When PbGa3Zn6Sr3Ge2 in No. 42 is calculated with PET-OMAD-S (machine-learned potential), the unit cell volume is 1233 Å³, the number of atoms in the cell is 60 and the volume per atom is 20.56 Å³. We ran vdW-DF-cx on Na3AlF6 in P21/c and found that its unit-cell volume is 242.0 Å³, its number of atoms in the cell is 20 and its volume per atom is 12.10 Å³. When Pd2Co5Mn3 in No. 156 is calculated with PET-OMat-S (machine-learned potential), the volume of the conventional unit cell is 117.2 Å³ and the number of formula units Z is 1. We ran r²SCAN on InGaSe2 in Fd-3m and found that its unit-cell volume is 1497 Å³ and its number of formula units Z is 16. When PdRuSi2 in P4mm is calculated with MACE-MPA-0 (machine-learned potential), the cell volume is 54.75 Å³ and the number of formula units Z is 1. When PdMoTi2 in No. 225 is calculated with PET-MAD-S 1.6 (machine-learned potential), the volume of the unit cell is 247.6 Å³, the number of atoms in the cell is 16 and the volume per atom is 15.48 Å³. When C4H6Te2 in No. 43 is calculated with r²SCAN+D3(BJ), the cell volume is 1487 Å³ and the number of formula units Z is 8. When AlAg5Mg2 in No. 123 is calculated with LDA, the unit cell volume (Z = 1) is 129.4 Å³. When RhBa2C2 in No. 164 is calculated with r²SCAN, the conventional cell volume (5 atoms) is 117.8 Å³ and the volume per atom is 23.57 Å³. We ran r²SCAN on orthorhombic Cu2GeSe3 in No. 44 and found that its unit cell volume (Z = 2) is 259.0 Å³. When Al3PO7 in No. 160 is calculated with r²SCAN, the conventional cell volume (hexagonal axes, 33 atoms) is 334.3 Å³ and the volume per atom is 10.13 Å³. We ran HSE on LiCuPO4 in Pnma and found that its volume of the unit cell (28 atoms) is 282.2 Å³. We ran r²SCAN on RhLi3H4 in No. 47 and found that its unit cell volume (8 atoms) is 62.88 Å³. We ran GGA-PBEsol on InAl4LiS4Se4 in No. 111 and found that its volume of the unit cell (14 atoms) is 321.4 Å³. We ran PET-OMAD-S (machine-learned potential) on In7As6Sb in No. 160 and found that its unit cell volume (hexagonal axes, 42 atoms) is 1223 Å³ and its volume per atom is 29.12 Å³. When Hg2BeTeSe2 in No. 36 is calculated with optPBE-vdW, the volume of the conventional unit cell is 666.4 Å³, the number of atoms in the cell is 24 and the volume per atom is 27.77 Å³. When IrCuGa2 in P4/mmm is calculated with r²SCAN+SOC, the unit-cell volume (Z = 1) is 54.20 Å³. When AlAsO4 in No. 141 is calculated with GGA-PBEsol, the cell volume (Z = 4) is 236.9 Å³. We ran r²SCAN+rVV10 on TaNTe in No. 59 and found that its volume of the unit cell (Z = 2) is 126.8 Å³ and its volume per atom is 21.14 Å³. When CsIF6 in No. 225 is calculated with r²SCAN, the unit cell volume is 1003 Å³ and the number of formula units Z is 4. When Ge4C in C2/m is calculated with GGA-PBEsol, the unit cell volume is 361.0 Å³ and the number of formula units Z is 4. We ran r²SCAN on Zr3SiO8 in No. 71 and found that its cell volume V is 276.6 Å³ and its number of atoms in the cell is 24. We ran LDA on Hg2SeTe in No. 156 (remark: doubtful) and found that its volume of the unit cell is 122.5 Å³ and its number of atoms in the cell is 4. When Sr3Y2O6 in P-3m1 is calculated with r²SCAN+rVV10, the cell volume (Z = 1) is 169.0 Å³.